DFT results

compound; symmetry; functional; vibrational entropy at 298 K (r2SCAN+U) [J/(mol K)]; wavenumber of the softest cell-doubling mode from r²SCAN+U (negative when imaginary) [cm⁻¹]; ω_upper/ω_lower of the lowest-lying phonon gap (r2SCAN+U, 1 if none); max. phonon frequency at q = 0 (r2SCAN+U, without NAC) [cm⁻¹]; largest imaginary phonon frequency (r2SCAN+U, reported as negative, 0 if none) [cm⁻¹]; lowest optical phonon frequency at Γ from r2SCAN+U (negative if imaginary) [cm⁻¹]; experiment
triclinic Li2Ni2TiO5; P-1, triclinic; harmonic phonons (r²SCAN+U, with PBEsol+U's Born charges); 169; 79; 1; 658; 0; 153; -
rutile-type nickel difluoride (NiF2); -; harmonic phonons (r²SCAN+U, with PBE+U's Born charges); 64.5; 93; 1; 536; 0; 63; standard entropy 73.6 J/(mol K) (298 K)